First-principles data

Calculations on Y4Pd2InGe4 (space group C2/m) with DFT-r2SCAN yield a volume of the conventional unit cell (Z = 2) of 457.8 Å³ and a volume per atom of 20.81 Å³.
With r²SCAN+U+rVV10, we obtain for Bi3Ni4ScO12 (space group P1) a volume of the conventional unit cell of 221.8 Å³, a number of atoms in the cell of 20 and a volume per atom of 11.09 Å³.
With DFT-r2SCAN, we obtain for Co10Mo2Y (space group Immm) a volume of the conventional unit cell (Z = 2) of 331.2 Å³ and a volume per atom of 12.74 Å³.
With DFT-r2SCAN, we obtain for LaBiAl2O6 (space group P-3m1) a volume of the conventional unit cell (10 atoms) of 132.0 Å³.
With DFT (LDA), we obtain for MgGeSe3 (space group R-3) a volume of the conventional unit cell (hexagonal axes) of 652.7 Å³, a number of formula units Z of 6 and a volume per atom of 21.76 Å³.
Calculations on PbSi4C5 (space group R3m) with DFT (LDA) yield a volume of the conventional unit cell (hexagonal axes) of 346.8 Å³, a number of atoms in the cell of 30 and a volume per atom of 11.56 Å³.
Calculations on Si2O5H2 (space group P21) with r²SCAN+rVV10 yield a volume of the conventional unit cell (Z = 2) of 206.5 Å³.
With DFT-PBEsol, we obtain for SnO2 (space group P63/mmc) a volume of the conventional unit cell (Z = 4) of 346.0 Å³.
With DFT-r2SCAN, we obtain for ZrHfAs (space group Pnma) a volume of the conventional unit cell (Z = 4) of 234.6 Å³.
Calculations on InSc5N6 (space group C2/m) with DFT-PBE yield a volume of the conventional unit cell (Z = 2) of 283.0 Å³.
With DFT-PBE, we obtain for body-centered cubic Ag a volume of the conventional unit cell (2 atoms) of 36.01 Å³.
Calculations on RbNaAuBr4 (space group Pmmm) with DFT (LDA) yield a volume of the conventional unit cell (7 atoms) of 206.2 Å³.
With MACE-MPA-0 (machine-learned potential), we obtain for NbTaNa2O6 (space group P4/mmm) a volume of the conventional unit cell of 127.5 Å³, a number of formula units Z of 1 and a volume per atom of 12.75 Å³.
Calculations on IrLiS2 (space group P-3m1) with PET-MAD-S 1.6 (machine-learned potential) yield a volume of the conventional unit cell of 63.48 Å³ and a number of atoms in the cell of 4.
With AM05, we obtain for CdScY (space group I4mm) a volume of the conventional unit cell of 147.7 Å³, a number of atoms in the cell of 6 and a volume per atom of 24.61 Å³.
Calculations on GaSi2Sb (space group Pmn21) with r²SCAN+rVV10 yield a volume of the conventional unit cell of 573.1 Å³ and a number of atoms in the cell of 24.